When GePtV (P21/m) ((100) biaxial strain, ε = +4.5%) is calculated with HSE06, the volume is 15 Å³/atom.
When NiO3Tl (Pnma) is calculated with PBEsol+DMFT, the largest lasting moment of a d shell in the paramagnet is 0.659 μB, the largest instantaneous moment of a d shell is 1.388 μB and the mass enhancement of the quasiparticles is 2.686.
When SnSi5C6 (P3m1) (-0.8% biaxial strain in the (0001) plane) is calculated with r2SCAN, the lowest optical phonon at the zone centre (negative if imaginary) is 96.77 cm⁻¹, the mean lattice thermal conductivity at 300 K is 164.2 W/(m K), the lattice thermal conductivity across the c axis at 300 K is 214.3 W/(m K) and the mean lattice thermal conductivity at 300 K with a single isotope of each element is 205.6 W/(m K).
When Ba3Pt7Sn2 (C2/m) is calculated with TM, the density of states within about 0.4 eV of the Fermi level is 0.408 states/eV per atom.
When cubic LiCl(100) deposited on orthorhombic CsS(010), coincidence cell 3 is calculated with r2SCAN+rVV10, the work of separation is 0.215 J/m², the shortest distance across is 2.46 Å and the interface dipole is 0.452 eV.
We ran r2SCAN+rVV10 on C15H10CsNO5 (P21) and found that its formation energy is -0.4 eV/atom.
We ran r2SCAN on V2Fe2Co2GeSi (P-4m2) and found that its elastic constant (C11) is 394 GPa, its elastic constant (C12) is 109 GPa, its elastic constant (C13) is 187 GPa, its elastic constant (C33) is 315 GPa, its elastic constant (C44) is 143 GPa and its elastic constant (C66) is 66.2 GPa.
When W_Al in glassy LaAlO3 is calculated with HSE06 (remark: this method missed its lab check; a learned potential made the glass), the standard deviation over sites of the vertical level above valence band (charge 0 to -1) is 0.24 eV and the standard deviation over sites of the vertical level above valence band (charge -1 to 0) is 0.25 eV.